Computed values

Compound & Symmetry & Theory & Result \\
\hline
BaRh4Sb12 & Im-3 & r²SCAN+rVV10 & d$_{NN}$(Rh–Sb) 2.65 Å; d$_{NN}$(Ba–Sb) 3.55 Å \\
PuPdPt$_2$ & P4/mmm & DFT (r2SCAN) & shortest Pt–Pt distance 2.92 Å; d$_{NN}$(Pu–Pd) 2.92 Å \\